At the DFT-r2SCAN level, Na2RuO3 (C2/c) shows an O a-axis RMS displacement at 298 K of 0.074 Å, a root mean square displacement (RMSD) of O along the crystallographic b axis at 298 K of 0.074 Å and a root mean square atomic displacement (O, ∥ c, 298 K) of 0.075 Å.
According to DFT-r2SCAN, strontium metatantalate (C2/m) has an average distance from the Sr site to its 6 nearest neighbors of 2.514 Å.
At the r²SCAN with spin–orbit coupling level, holes in RbCd(CO$_{3}$)F (P$\bar{6}$c2) (remark: The holes are so heavy that they may hop rather than move in bands, which the calculation assumes) shows a S at carrier concentration 1e+18 cm⁻³ and T = 900 K of 889 μV/K, a S at carrier concentration 1e+19 cm⁻³ and T = 900 K of 691 μV/K, a S at carrier concentration 1e+20 cm⁻³ and T = 900 K of 492 μV/K and a S at carrier concentration 1e+21 cm⁻³ and T = 900 K of 291 μV/K.
According to r²SCAN+rVV10, Hf$_{2}$AsS$_{2}$ (R$\bar{3}$m) has an average Bader charge of Hf of 1.99 e, an average Bader charge of As of -1.71 e and an average Bader charge of S of -1.14 e.